| Compound | Space group | Theory | Result |
|---|---|---|---|
| TaSn<sub>2</sub>Tl<sub>3</sub>S<sub>6</sub> | C2/m, no. 12 | r²SCAN+rVV10 | conventional cell volume (24 atoms) 588.7 Å³ |
| TaAuLiCl<sub>6</sub> | R3, no. 146 | rev-vdW-DF2 | conventional cell volume (hexagonal axes) 622.3 Å³; number of formula units Z 3; volume per atom 23.05 Å³ |